According to DFT (r2SCAN), ScZrSn (space group No. 129) has a conventional cell volume of 142.7 Å³, a number of atoms in the cell of 6 and a volume per atom of 23.79 Å³. At the PET-OMat-S (machine-learned potential) level, GaAl2Ge (space group R3m) shows a conventional cell volume (hexagonal axes, 12 atoms) of 233.6 Å³. According to hybrid DFT (HSE06), Ru₂As₃P (space group No. 6) has a conventional cell volume (6 atoms) of 95.43 Å³ and a volume per atom of 15.90 Å³. At the DFT (PBEsol) level, La₃Rh₂InGa₂ (space group No. 38) shows a conventional cell volume of 372.6 Å³ and a number of atoms in the cell of 16. At the PET-OMat-S (machine-learned potential) level, ZrNbC (space group No. 10) shows a conventional cell volume of 94.43 Å³, a number of formula units Z of 2 and a volume per atom of 15.74 Å³. According to PBE+D3, Ba₃Er₂P₄S₁₆ (space group No. 60) has a conventional cell volume (Z = 4) of 2405 Å³ and a volume per atom of 24.05 Å³. According to SevenNet-l3i5 (machine-learned potential), K₂S₃ (space group No. 36) has a conventional cell volume (Z = 4) of 570.5 Å³. At the DFT (r2SCAN) level, K₂CaGeO₄ (space group No. 82) shows a conventional cell volume of 278.7 Å³ and a number of formula units Z of 2. At the DFT (PBEsol) level, ω-Nb (space group No. 191) shows a conventional cell volume of 53.37 Å³, a number of atoms in the cell of 3 and a volume per atom of 17.79 Å³. At the DFT (r2SCAN) level, Y3Al3Sn2 (space group Cmcm) shows a conventional cell volume (Z = 4) of 757.1 Å³. According to r2SCAN+rVV10, CsPu2Br6 (space group C2/m) has a conventional cell volume of 746.3 Å³ and a number of formula units Z of 2. At the DFT (PBE) level, LiCu₂P₂ (space group No. 139) shows a conventional cell volume (Z = 2) of 144.6 Å³. According to HISS, Cu₂Al₃ (space group No. 164) has a conventional cell volume of 73.23 Å³, a number of formula units Z of 1 and a volume per atom of 14.65 Å³. At the LAK level, Ge₆SSe₂Te₃ (space group No. 12) (remark: doubtful: this method may have relaxed the cell to another structure than the given one) shows a conventional cell volume (24 atoms) of 680.9 Å³. At the DFT (PBEsol) level, K₂CuGa₃Se₆ (space group No. 15) shows a conventional cell volume (Z = 8) of 2482 Å³ and a volume per atom of 25.85 Å³. According to DFT (r2SCAN), WMoIrPt (space group No. 47) has a conventional cell volume (Z = 1) of 60.18 Å³. At the DFT (PBEsol) level, Fe₄Sb₄Se₃S (space group No. 1) shows a conventional cell volume of 205.3 Å³ and a number of formula units Z of 1. At the HSE12 level, CuAu-type MnRh shows a conventional cell volume (Z = 1) of 29.41 Å³. According to DFT-LDA, Cd₃ZnSe₄ (space group No. 8) has a conventional cell volume of 416.2 Å³ and a number of atoms in the cell of 16. According to DFT (r2SCAN), antifluorite Li₂Se (space group No. 225) has a conventional cell volume (12 atoms) of 216.8 Å³. According to DFT-LDA, Ru₂Si (space group No. 62) has a conventional cell volume (12 atoms) of 151.6 Å³. At the PBE+D3 level, cubic Laves phase YbAl₂ shows a conventional cell volume of 467.5 Å³ and a number of formula units Z of 8. At the DFT (r2SCAN) level, defect chalcopyrite ZnGa₂S₄ (space group No. 82) shows a conventional cell volume of 293.3 Å³ and a number of atoms in the cell of 14. At the hybrid DFT (HSE06) level, Na₂InAlTe₄ (space group No. 82) shows a conventional cell volume of 583.0 Å³ and a number of formula units Z of 2.